| Compound | Symmetry | System | Functional | Harmonic heat capacity CV at 298 K (r2SCAN) [J/(mol K)] |
|---|---|---|---|---|
| LaSi | Cmcm | - | r2SCAN, harmonic, at constant volume | 46.8 |
| BaN2Ti | P4/nmm | - | r2SCAN, harmonic, at constant volume | 78.8 |
| MgO4Zn3 | I4/mmm | - | r2SCAN, harmonic, at constant volume | 164.8 |
| BiSb3Se6 | P21/m | - | r2SCAN+rVV10, harmonic, at constant volume | 242 |
| Mn4B4H | Pmm2 | - | r2SCAN, harmonic, at constant volume | 145.8 |
| LiZn3Zr2 | P4332 | - | r2SCAN, harmonic, at constant volume | 138.0 |
| PdPtBe4 | F222 | element: Be | r2SCAN, harmonic, at constant volume | 118.2 |
| AlCa3O12TbTi3 | Pc | - | r2SCAN, harmonic, at constant volume | 380 |
| GeI2 | R-3m | - | r2SCAN+rVV10, harmonic, at constant volume | 73.8 |
| BiSc3Te2 | Cmcm | - | r2SCAN+rVV10, harmonic, at constant volume | 143.4 |
| IrLaMg3 | Pnma | - | r2SCAN+rVV10, harmonic, at constant volume | 117.0 |
| Fe2Rh3Si | P-3m1 | - | r2SCAN, harmonic, at constant volume | 138.0 |
| Al2Fe3Si3 | P-1 | - | r2SCAN, harmonic, at constant volume | 164.0 |
| GeSi2N4 | Fd-3m | - | r2SCAN, harmonic, at constant volume | 98.7 |
| BaO12W4 | Im-3m | - | r2SCAN, harmonic, at constant volume | 320 |
| Li2Ag6Al | P42/mnm | - | r2SCAN, harmonic, at constant volume | 209.7 |
| AlAsGa2Se3 | Cm | element: Se | r2SCAN, harmonic, at constant volume | 161.0 |
| L12 Pt3Sc | Pm-3m | - | r2SCAN, harmonic, at constant volume | 95.2 |
| BeMgN4Si2 | Pmn21 | - | r2SCAN, harmonic, at constant volume | 110.4 |
| Ag2MgS4Si | Pc | - | r2SCAN+rVV10, harmonic, at constant volume | 175.2 |
| GeSi2Sr2Zn | Pmm2 | - | r2SCAN+rVV10, harmonic, at constant volume | 139.8 |
| B13As3 | P1 | - | r2SCAN+rVV10, harmonic, at constant volume | 208 |
| SbTeSe4 | P2/m | - | r2SCAN+rVV10, harmonic, at constant volume | 145.2 |
| CaGeO3 perovskite | Pnma | - | r2SCAN, harmonic, at constant volume | 95.0 |
| BaS8 | P2/c | - | r2SCAN, harmonic, at constant volume | 199.8 |
| BiS3Sc | R3m | - | r2SCAN+rVV10, harmonic, at constant volume | 115.0 |
| Ge3O8Zn2 | C2/m | - | r2SCAN, harmonic, at constant volume | 233 |
| Bi4(P2Se6)3 | P21/c | - | r2SCAN+rVV10, harmonic, at constant volume | 641 |
| MnNi2 | I41/amd | - | r2SCAN, harmonic, at constant volume | 68.7 |
| FeSi-type RuSi | - | - | r2SCAN, harmonic, at constant volume | 42.8 |
| InLu2Si2 | P4/mbm | - | r2SCAN, harmonic, at constant volume | 116.0 |
| NiSi2Ti2 | Immm | - | r2SCAN, harmonic, at constant volume | 107.0 |